P-3m1 Ta2C(10-10)/Pbcn BiVO4(010) by r2SCAN+rVV10 (remark: this method failed a lab check: work of separation) → ideal work of separation (W_sep) 3.09 J m-2
Fm-3m TiN(100)/P63/mmc Ti(10-10) by r2SCAN+rVV10 → ideal work of separation (W_sep) 3.73 J m-2, shortest interatomic distance across the interface 2.01 angstrom, Φ(TiN) − Φ(Ti) -1.07 eV
Fm-3m Au(100)/F-43m GaN(100) by r2SCAN+rVV10 (remark: this method failed a lab check: work of separation) → ideal work of separation (W_sep) 2.49 J m-2
P42/mnm GeO2(100) on P-3m1 Ge2Sb2Te5(0001) by r2SCAN+rVV10 → ideal work of separation (W_sep) 0.27 J m-2, shortest interatomic distance across the interface 3.10 angstrom, interface dipole (ID) 1.04 eV
Fm-3m Au(110)/P-4m2 AlInAs2(100) [zincblende (110)] by r2SCAN+rVV10 (remark: this method failed a lab check: work of separation) → ideal work of separation (W_sep) 1.46 J m-2
P63/mmc SrIn2P2(0001)/P63mc CdS(10-10) by r2SCAN+rVV10 → ideal work of separation (W_sep) 1.30 J m-2, shortest interatomic distance across the interface 2.54 angstrom, interface dipole (ID) -0.489 eV
I-42m V3S(100)/Pnma GeS(100) by r2SCAN+rVV10 (remark: this method failed a lab check: work of separation) → ideal work of separation (W_sep) 1.86 J m-2
Fd-3m LiZn(111)/P63/mmc Mg(0001) by r2SCAN+rVV10 → ideal work of separation (W_sep) 0.995 J m-2, shortest interatomic distance across the interface 2.60 angstrom, Φ(LiZn) − Φ(Mg) -0.872 eV
Pnma GdScO3(100) on I4/mmm BaO2(001) by r2SCAN+rVV10 → ideal work of separation (W_sep) 0.787 J m-2, shortest interatomic distance across the interface 2.33 angstrom, interface dipole (ID) 0.862 eV
P6/mmm LaGa2(10-11)/Fddd TiSi2(010) by r2SCAN+rVV10 → ideal work of separation (W_sep) 2.08 J m-2, shortest interatomic distance across the interface 2.39 angstrom, Φ(LaGa2) − Φ(TiSi2) -0.66 eV
P42/mnm V8N(100) on Fm-3m ZrO2(110) by r2SCAN+rVV10 (remark: this method failed a lab check: work of separation) → ideal work of separation (W_sep) 2.64 J m-2
Pm-3m HfRu(110)/Im-3m W(110) by r2SCAN+rVV10 → ideal work of separation (W_sep) 6.03 J m-2, shortest interatomic distance across the interface 2.76 angstrom, Φ(HfRu) − Φ(W) -0.435 eV
P-3m1 PtSe2(0001)/Cc Cu2GeS3(010) by r2SCAN+rVV10 (remark: this method failed a lab check: work of separation) → ideal work of separation (W_sep) 0.24 J m-2
P-6m2 TaN(10-10) on P63/mmc InSe(0001) by r2SCAN+rVV10 (remark: this method failed a lab check: work of separation) → ideal work of separation (W_sep) 0.32 J m-2
AlN(10−10) covered by Ca(111) by r2SCAN+rVV10 (remark: this method failed its lab check) → separation work 1.77 J m-2, work of adhesion Wad (at most 2γ_metal) 1.12 J m-2, contact angle 0 deg
I41/amd TiO2(112)/P2/c Lu2WO6(100) by r2SCAN+rVV10 → ideal work of separation (W_sep) 1.41 J m-2, shortest interatomic distance across the interface 1.95 angstrom, interface dipole (ID) 1.26 eV
Pm-3m Ti3AlN(110)/P21/c SrBiO3(010) by r2SCAN+rVV10 (remark: this method failed a lab check: work of separation) → ideal work of separation (W_sep) 4.83 J m-2
I4/mmm Bi2O2Se(101)/P4mm PbTiO3(100) by r2SCAN+rVV10 → ideal work of separation (W_sep) 0.93 J m-2, shortest interatomic distance across the interface 1.97 angstrom, interface dipole (ID) -0.57 eV
Fm-3m NdN(100)/Fm-3m SrO(100) by r2SCAN+rVV10 → ideal work of separation (W_sep) 1.71 J m-2, shortest interatomic distance across the interface 2.57 angstrom, interface dipole (ID) 1.32 eV
Pnma HfSi(001) on I4/mmm Bi2O2Te(112) by r2SCAN+rVV10 (remark: this method failed a lab check: work of separation) → ideal work of separation (W_sep) 1.84 J m-2
Fm-3m Ir(110)/P63mc AlN(11-20) by r2SCAN+rVV10 (remark: this method failed a lab check: work of separation) → ideal work of separation (W_sep) 2.83 J m-2
Fd-3m Bi2Ir2O7(100)/R-3c Cr2O3(01-12) by r2SCAN+rVV10 (remark: this method failed a lab check: work of separation) → ideal work of separation (W_sep) 1.31 J m-2
C2/c Cu6Sn5(100)/Fm-3m Li2Se(110) by r2SCAN+rVV10 (remark: this method failed a lab check: work of separation) → ideal work of separation (W_sep) 0.65 J m-2
Pm-3m KZnF3(110)/F-43m GaAs(110) by r2SCAN+rVV10 → ideal work of separation (W_sep) 0.778 J m-2, shortest interatomic distance across the interface 2.05 angstrom, interface dipole (ID) -0.988 eV
Pm-3m CsBr(100)/Fd-3m Si(100) by r2SCAN+rVV10 → ideal work of separation (W_sep) 0.575 J m-2, shortest interatomic distance across the interface 2.39 angstrom, interface dipole (ID) -0.553 eV
P42/mnm ZnSb2O6(101)/P42/mnm TiO2(101), coincidence cell 2 by r2SCAN+rVV10 → ideal work of separation (W_sep) 1.76 J m-2, shortest interatomic distance across the interface 1.81 angstrom, interface dipole (ID) 1.20 eV
F-43m AlAs(100)/R-3m Ba2NF(10-14) by r2SCAN+rVV10 → ideal work of separation (W_sep) 1.64 J m-2, shortest interatomic distance across the interface 1.89 angstrom, interface dipole (ID) 3.64 eV
Ta2C(01−12) covered by TiAl(101) by r2SCAN+rVV10 → separation work 3.50 J m-2, work of adhesion Wad (at most 2γ_metal) 3.50 J m-2, contact angle 45 deg, interfacial distance 1.96 angstrom
Pm-3m BaNbO3(100)/Cmcm NbB(010) by r2SCAN+rVV10 → ideal work of separation (W_sep) 2.94 J m-2, shortest interatomic distance across the interface 2.09 angstrom, Φ(BaNbO3) − Φ(NbB) -1.72 eV
P42/nmc ZrO2(100)/Cmcm YBO3(100) by r2SCAN+rVV10 → ideal work of separation (W_sep) 1.72 J m-2, shortest interatomic distance across the interface 2.21 angstrom, interface dipole (ID) 0.50 eV
Cr(110) on HfO2(111) (baddeleyite structure) by r2SCAN+rVV10 (remark: this method failed a lab check: a work of adhesion's change between two substrates) → separation work 1.84 J m-2, work of adhesion Wad (at most 2γ_metal) 1.84 J m-2, contact angle 114 deg
Fd-3m ZrW2(100)/Fm-3m Cu(100), coincidence cell 3 by r2SCAN+rVV10 → ideal work of separation (W_sep) 3.81 J m-2, shortest interatomic distance across the interface 2.48 angstrom, Φ(ZrW2) − Φ(Cu) -0.476 eV